Simulation summary

Compound  Space group  System  Method  Result
InOF (indium oxide fluoride)  Fddd  conduction electrons  r²SCAN + SOC  600 K Seebeck coefficient when doped to 1e+18 carriers per cubic centimeter -413 μV/K; 600 K Seebeck coefficient when doped to 1e+19 carriers per cubic centimeter -222 μV/K; 600 K Seebeck coefficient when doped to 1e+20 carriers per cubic centimeter -75 μV/K
Ge1 Si9 Sn2  P3m1  -  r2SCAN meta-GGA  lowest zone-centre optic mode frequency (negative when imaginary) 42.05 cm⁻¹
Co1 O6 Ta1 W1  P4₂nm  -  r²SCAN+U  cell volume per atom 11.3 Å3/atom
Cu1 Ga1 O1 S1  P2₁/c  F_S, growth conditions most conducive to defect formation  r²SCAN with HSE06 band edges  E_form at the VBM (q = +1) 0.48 eV; E_form at the VBM (q = -1) 2.51 eV